Simulation summary

- Na2MnV2S6 (space group C2/m): r2SCAN meta-GGA unit cell volume 422.6 Å³, number of atoms in the cell 22
- hexagonal NiAgIn (space group P6_3/mmc): MACE-MPA-0 (machine-learned potential) unit cell volume (6 atoms) 102.7 Å³, volume per atom 17.12 Å³
- orthorhombic VMo3 (space group Immm): WC unit cell volume (Z = 2) 118.9 Å³, volume per atom 14.87 Å³
- Au2CuIn (space group I4/mmm): DFT (PBEsol) unit cell volume (8 atoms) 132.6 Å³
- trigonal MnBr2 (space group P-3m1): rev-vdW-DF2 (remark: not the ground state) unit cell volume (Z = 1) 79.16 Å³, volume per atom 26.39 Å³
- Ti3SnN (space group Cmcm): r2SCAN meta-GGA volume of the unit cell 299.0 Å³, number of atoms in the cell 20, volume per atom 14.95 Å³
- Mn2SiO4 (space group Pnma): r2SCAN+U cell volume V (28 atoms) 325.6 Å³, volume per atom 11.63 Å³
- Ag2CrF6 (space group P42/mnm): r2SCAN+U volume of the conventional unit cell 252.9 Å³, number of atoms in the cell 18
- triclinic KSc17Se25 (space group P1): r2SCAN meta-GGA unit cell volume 1026 Å³, number of atoms in the cell 43, volume per atom 23.87 Å³
- Hg4Mg3Se2Te5 (space group R3m): PET-OMAD-S (machine-learned potential) unit-cell volume (hexagonal axes) 1352 Å³, number of formula units Z 3, volume per atom 32.18 Å³
- TaSn3S7Se (space group P3m1): r2SCAN+rVV10 volume of the conventional unit cell (Z = 1) 272.1 Å³
- orthorhombic Al3B3N5As (space group Amm2): r2SCAN meta-GGA conventional cell volume 276.3 Å³, number of formula units Z 2
- rhombohedral ZnIn2SnO6 (space group R3): HSE06 hybrid DFT unit cell volume (hexagonal axes) 360.9 Å³, number of atoms in the cell 30
- tetragonal YSc2GaN4 (space group I-4m2): PET-OMAD-S (machine-learned potential) unit cell volume (16 atoms) 187.3 Å³
- Chevrel-phase Mo3Te4: r2SCAN meta-GGA conventional cell volume (hexagonal axes, Z = 6) 1110 Å³
- tetragonal Cd4SnSe5 (space group I4/mmm): DFT (PBEsol) unit cell volume (20 atoms) 460.1 Å³